| Crystal | Symmetry | Theory | Unit-cell volume [Å³] | Number of atoms in the cell |
|---|---|---|---|---|
| K2CuGaCl6 | Fm-3m | SevenNet-0 (machine-learned potential) | 968.8 | 40 |